Calculated properties

Formula  Symmetry  Case  Theory  Remark  Result  measured
Ga1 Ni1 V1  P6<sub>3</sub>/mmc  (10-10) slab, film thickness 10.7 Å  HSE03  -  density of electronic states g(E) within roughly 0.2 eV on either side of the Fermi level 0.716 states/eV per atom  -
O6 Ru1 Sr2 Tl1  C2/m  -  DFT-r2SCAN  -  electric field gradient V<sub>zz</sub> at Tl -4.05 ×10²¹ V/m²; electric field gradient asymmetry η at the thallium nucleus 0.23; electric field gradient V<sub>zz</sub> at Sr -5.12 ×10²¹ V/m²; electric field gradient asymmetry η at the strontium nucleus 0.65; magnitude of e²qQ/h at the Sr site 37.8 MHz; highest NQR transition frequency for Sr 6.08 MHz  -
NaBeVO4  I-4  -  DFT-HSE06  -  calculated minimum direct band gap 5.35 eV; calculated E<sub>g</sub> (with SOC) 5.27 eV  -
Ca2 S4 Sn1  Cmmm  -  DFT-HSE06  -  calculated E<sub>gap</sub> 2.06 eV  Ca2 S4 Sn1 (orthorhombic): band gap = 2.32 eV
FeRu2Ga  Fm-3m  at 6 GPa  DFT-PBEsol  -  Debye temperature from elastic constants 477.3 K  -
Cd1 O6 Pb2 Te1  C2/c  -  DFT-r2SCAN  -  electron effective mass m* 0.90 m_0  -
Al1 Ni1 Pd1 Sc1  F-43m  -  DFT-r2SCAN  -  calculated E<sub>gap</sub> 0.00 eV  -
NpAm4O10  I4/mmm  -  DFT-r2SCAN  -  N(E<sub>F</sub>) 0.62 per eV per atom  -
Cd1 F12 In3 Tl2  R-3m  -  DFT-r2SCAN  -  volume per atom 19.9 Å3/atom  -
Co1 Ir6 Rh1  P4/mmm  -  DFT-r2SCAN  -  N(E<sub>F</sub>) with SOC 0.83 per eV per atom; binding energy per atom relative to free atoms (SOC included) 6.03 eV/atom  -
Al2 Fe3 Si4  Cmcm  -  r²SCAN + spin-orbit coupling  The undoped crystal's own electrons and holes change the coefficient by 10 μV/K or more up to 10²¹ per cm³ at 300 K, up to 10²¹ at 600 K and up to 10²¹ at 900 K, and the second set's often at heavier doping and lower temperature too. Those values hang on the overlap, and on giving electrons and holes the same relaxation time  Seebeck coefficient S<sub>c</sub> of the undoped material at 300 K 8 μV K⁻¹; Seebeck coefficient S<sub>c</sub> of the undoped material at 600 K 7 μV K⁻¹; Seebeck coefficient S<sub>c</sub> of the undoped material at 900 K 3 μV K⁻¹  -
ScRhAu2  I4/mmm  (100) surface, 5.8 Å film  DFT-r2SCAN  -  surface formation energy 1.82 J m⁻²  -
P2 Sb2 Ti3 Zr1  P3m1  -  DFT-r2SCAN  -  Zr 4d partial density of states at the Fermi level per eV per Zr atom 0.45; Ti 3d partial density of states at the Fermi level per eV per Ti atom 0.61; Sb 5s partial density of states at the Fermi level per eV per Sb atom 0.007; Sb 5p partial density of states at the Fermi level per eV per Sb atom 0.049; P 3p partial density of states at the Fermi level per eV per P atom 0.024  -
Gd<sub>3</sub>Ga<sub>5</sub>O<sub>12</sub> garnet  -  -  PBE+D3  in its own antiferromagnetic order  net spin moment 0.00 Bohr magnetons per atom  -
V12FeSn3  Pmmm  -  DFT-r2SCAN  -  volume magnetization μ<sub>0M</sub> 0.072 T; spin polarisation at the Fermi level -18 %  -
infinite-layer CaCuO<sub>2</sub>  -  calculated at 300 K  DFT-r2SCAN  -  upper cut-off frequency enclosing 50% of the integrated spectral thermal conductivity κ(ω) 140 cm^-1; upper cut-off frequency enclosing 90% of the integrated spectral thermal conductivity κ(ω) 294 cm^-1  -
CeRhIn5  P4/mmm  -  DFT-r2SCAN  -  enthalpy of formation -0.57 eV/atom  -
Ca2 O4 Pd1  Pbam  point defect Li<sub>Ca</sub>, equilibrated with the crystal's decomposition phases  r²SCAN with HSE06 band edges  further charges may be stable  energy of formation for net charge +1 with the electron chemical potential at the VBM 1.90 eV; energy of formation for net charge 0 with the electron chemical potential at the VBM 1.65 eV; energy of formation for net charge -1 with the electron chemical potential at the VBM 2.12 eV  -
Ga1 Mg1 Rh1 Zn1  F-43m  -  DFT-PBEsol  -  lowest optical-branch frequency at the BZ center (negative for an imaginary mode) 102.2 cm^-1  -
Br1 Cl1 H1 Y1  R3m  -  r²SCAN+rVV10 shifted to the HSE06 gap  -  refractive index at 589 nm (E ⊥ c) 2.10; index of refraction along c at a wavelength of 589 nm 2.00  -
Ge1 La6 Zn5  Cmmm  -  DFT-r2SCAN  -  average atomic basin volume of lanthanum from Bader analysis 25.3 Å3; average atomic basin volume of zinc from Bader analysis 26.9 Å3; average atomic basin volume of germanium from Bader analysis 31.6 Å3  -
O9 Pb2 V3  Cc  -  r²SCAN+U  -  E<sub>hull</sub> 5 meV/atom; calculated density 6.17 g/cc; DFT+SOC formation energy -2.124 eV/atom  -
Au1 C1 Hf3 N1  P-3m1  -  DFT-r2SCAN  -  electric field gradient V<sub>zz</sub> at C 0.28 ×10²¹ V/m²; electric field gradient asymmetry η at the carbon nucleus 0.00; electric field gradient V<sub>zz</sub> at N -0.60 ×10²¹ V/m²; electric field gradient asymmetry η at the nitrogen nucleus 0.00; magnitude of e²qQ/h at the N site 0.294 MHz; highest NQR transition frequency for N 0.221 MHz  -
ZrTa4Nb  P-3m1  -  DFT-r2SCAN  -  magnitude of e²qQ/h at the Nb site 36.1 MHz; highest NQR transition frequency for Nb 6.02 MHz  -